DFT results

crystal  space group  method  mean Bader charge (Ba) [e]  mean Bader charge (La) [e]  mean Bader charge (Cu) [e]  mean Bader charge (Nb) [e]  mean Bader charge (O) [e]
Ba2LaCu2NbO8  I4/mcm  r2SCAN+U  1.59  2.12  1.09  2.85  -1.29